DFT results

tetragonal Pd<sub>4</sub>Pt<sub>4</sub>Cu (space group I4/mmm) | r²SCAN | avg. Bader charge (Pd) 0.06 e | avg. Bader charge (Pt) -0.17 e | avg. Bader charge (Cu) 0.44 e
orthorhombic ScTaCo<sub>2</sub>Bi<sub>2</sub> (space group Pmn2<sub>1</sub>) | r²SCAN | avg. Bader charge (Sc) 1.48 e | avg. Bader charge (Ta) 1.16 e | avg. Bader charge (Co) -0.86 e | avg. Bader charge (Bi) -0.46 e
Sn2(PO4)Cl (space group Ama2) | r²SCAN | avg. Bader charge (Sn) 1.50 e | avg. Bader charge (P) 3.87 e | avg. Bader charge (O) -1.53 e | avg. Bader charge (Cl) -0.74 e
RbK2GdV2O8 (space group P-3m1) | r²SCAN | avg. Bader charge (Rb) 0.89 e | avg. Bader charge (K) 0.86 e | avg. Bader charge (Gd) 2.21 e | avg. Bader charge (V) 2.24 e | avg. Bader charge (O) -1.16 e
monoclinic Ca<sub>4</sub>Au<sub>5</sub>Ga<sub>3</sub> (space group Cm) | r²SCAN | avg. Bader charge (Ca) 1.43 e | avg. Bader charge (Au) -1.10 e | avg. Bader charge (Ga) -0.07 e
tetragonal La<sub>2</sub>Pd<sub>4</sub>Al<sub>3</sub>Si (space group P-4m2) | r²SCAN | avg. Bader charge (La) 1.57 e | avg. Bader charge (Pd) -1.86 e | avg. Bader charge (Al) 1.44 e | avg. Bader charge (Si) -0.04 e
ZnP2O6 (space group Cc) | r²SCAN | avg. Bader charge (Zn) 1.48 e | avg. Bader charge (P) 3.89 e | avg. Bader charge (O) -1.54 e
tetragonal Sr<sub>2</sub>CuRhO<sub>6</sub> (space group I4/m) | r²SCAN | avg. Bader charge (Sr) 1.64 e | avg. Bader charge (Cu) 1.36 e | avg. Bader charge (Rh) 1.87 e | avg. Bader charge (O) -1.08 e
AuNpI6 (space group C2/m) | r²SCAN+rVV10 | avg. Bader charge (Au) 0.18 e | avg. Bader charge (Np) 1.87 e | avg. Bader charge (I) -0.34 e
Hg3SnTe2F6 (space group P-3m1) | r²SCAN+rVV10 | avg. Bader charge (Hg) 0.41 e | avg. Bader charge (Sn) 2.83 e | avg. Bader charge (Te) 0.30 e | avg. Bader charge (F) -0.77 e
AgInF6 (space group R-3) | r²SCAN | avg. Bader charge (Ag) 1.65 e | avg. Bader charge (In) 2.23 e | avg. Bader charge (F) -0.65 e
rhombohedral Zr<sub>6</sub>Al<sub>7</sub> (space group R-3m) | r²SCAN | avg. Bader charge (Zr) 0.74 e | avg. Bader charge (Al) -0.63 e
SrNpO2(SeO3)2 (space group P-1) | r²SCAN+U | avg. Bader charge (Sr) 1.69 e | avg. Bader charge (Np) 2.93 e | avg. Bader charge (Se) 2.09 e | avg. Bader charge (O) -1.10 e
trigonal Na<sub>2</sub>TiF<sub>6</sub> (space group P321) | r²SCAN | avg. Bader charge (Na) 0.92 e | avg. Bader charge (Ti) 2.55 e | avg. Bader charge (F) -0.73 e
Y2N (space group P-3m1) | r²SCAN+rVV10 | avg. Bader charge (Y) 1.13 e | avg. Bader charge (N) -2.07 e
monoclinic C<sub>7</sub>H<sub>10</sub>N<sub>2</sub> (space group P2<sub>1</sub>/c) | r²SCAN+rVV10 | avg. Bader charge (C) 0.08 e | avg. Bader charge (H) 0.19 e | avg. Bader charge (N) -1.23 e
CrSnSe2 (space group R-3m) | r²SCAN | avg. Bader charge (Cr) 1.24 e | avg. Bader charge (Sn) 0.41 e | avg. Bader charge (Se) -0.82 e
rhombohedral Ba<sub>3</sub>GeO<sub>5</sub> (space group R3m) | r²SCAN | avg. Bader charge (Ba) 1.56 e | avg. Bader charge (Ge) 2.38 e | avg. Bader charge (O) -1.41 e
Sc2N (space group P63mc) | r²SCAN | avg. Bader charge (Sc) 1.20 e | avg. Bader charge (N) -2.07 e
BaAuAl2 (space group Cmcm) | r²SCAN | avg. Bader charge (Ba) 1.19 e | avg. Bader charge (Au) -3.16 e | avg. Bader charge (Al) 0.99 e
tetragonal SrCo<sub>2</sub>Ga<sub>2</sub>B (space group P4/mmm) | r²SCAN | avg. Bader charge (Sr) 1.31 e | avg. Bader charge (Co) -0.24 e | avg. Bader charge (Ga) -0.18 e | avg. Bader charge (B) -0.47 e
tetragonal Sc<sub>2</sub>CrPd<sub>9</sub> (space group P4/mmm) | r²SCAN | avg. Bader charge (Sc) 1.67 e | avg. Bader charge (Cr) 1.01 e | avg. Bader charge (Pd) -0.48 e
orthorhombic CaMg<sub>2</sub>Sn<sub>3</sub> (space group Cmmm) | r²SCAN | avg. Bader charge (Ca) 1.28 e | avg. Bader charge (Mg) 1.41 e | avg. Bader charge (Sn) -1.37 e
tetragonal Ti<sub>2</sub>Sn (space group I4/mmm) | r²SCAN | avg. Bader charge (Ti) 0.63 e | avg. Bader charge (Sn) -1.26 e